First-principles data

We ran DFT-r2SCAN on rhombohedral Au<sub>4</sub>Sb<sub>3</sub> (No. 166) and found that its spin polarisation of the current, negative for the minority spin is 0.00 %, its lowest plasma frequency of any direction is 7.43 eV, its highest plasma frequency of any direction is 8.33 eV, its resistivity times mean free path is 8.9 10⁻¹⁶ Ω m², its resistivity times mean free path, along the best axis is 8.3 10⁻¹⁶ Ω m² and its resistivity times mean free path, along the worst axis is 10.3 10⁻¹⁶ Ω m².
When theta-tantalum nitride (No. 187) is calculated with DFT-r2SCAN, the spin polarisation of the current, negative for the minority spin is 0.00 %, the lowest plasma frequency of any direction is 0.79 eV, the highest plasma frequency of any direction is 1.02 eV, the resistivity times mean free path is 242.7 10⁻¹⁶ Ω m², the resistivity times mean free path, along the best axis is 204.0 10⁻¹⁶ Ω m² and the resistivity times mean free path, along the worst axis is 391.5 10⁻¹⁶ Ω m².
When B19 MoIr is calculated with DFT-r2SCAN, the spin polarisation of the current, negative for the minority spin is 0.00 %, the lowest plasma frequency of any direction is 6.56 eV, the highest plasma frequency of any direction is 7.34 eV, the resistivity times mean free path is 7.0 10⁻¹⁶ Ω m², the resistivity times mean free path, along the best axis is 5.9 10⁻¹⁶ Ω m² and the resistivity times mean free path, along the worst axis is 8.2 10⁻¹⁶ Ω m².